Calculated properties

tetragonal B2 Fe5 Ta2 V1 (P4/mbm) by r²SCAN -> resistivity times mean free path along worst axis 85.3 ×10⁻¹⁶ Ω m², spin polarisation of current 12 %
tetragonal Fe1 Nb6 Pd1 (I4/mmm) by r²SCAN -> resistivity times mean free path along worst axis 16.0 ×10⁻¹⁶ Ω m²
monoclinic Al2 La2 Pd1 (C2/m) by r²SCAN -> resistivity times mean free path along worst axis 32.2 ×10⁻¹⁶ Ω m²
orthorhombic Al2 La1 Ni2 (Fddd) by r²SCAN -> resistivity times mean free path along worst axis 19.8 ×10⁻¹⁶ Ω m²
rhombohedral Au2 In1 Mg4 (R-3m) by r²SCAN -> resistivity times mean free path along worst axis 15.1 ×10⁻¹⁶ Ω m²
DyCoSi2 (Cmcm) by r²SCAN -> resistivity times mean free path along worst axis 34.4 ×10⁻¹⁶ Ω m²
monoclinic Br2 La4 Pt1 Rh1 (P2/m) by r²SCAN+rVV10 -> resistivity times mean free path along worst axis 146 ×10⁻¹⁶ Ω m²
trigonal Au3 Ga1 Mg2 (P-3m1) by r²SCAN -> resistivity times mean free path along worst axis 14.2 ×10⁻¹⁶ Ω m²
trigonal As2 C3 N3 Zr8 (P-3m1) by r²SCAN -> resistivity times mean free path along worst axis 102 ×10⁻¹⁶ Ω m²
orthorhombic Ir2 Mn1 V1 (Pmm2) by r²SCAN -> resistivity times mean free path along worst axis 32.8 ×10⁻¹⁶ Ω m²
MgInSn2 (P4/mmm) by r²SCAN -> resistivity times mean free path along worst axis 11.0 ×10⁻¹⁶ Ω m²
monoclinic Fe3 Ir4 Rh2 (C2/m) by r²SCAN -> resistivity times mean free path along worst axis 25.3 ×10⁻¹⁶ Ω m²